Calculated properties

## tetragonal CaZn2Ge2 (I4/mmm)
r2SCAN results
colour parameter L*: 78
CIE a*: 2
b* (CIELAB color): -4
CIE 1976 a,b chroma: 4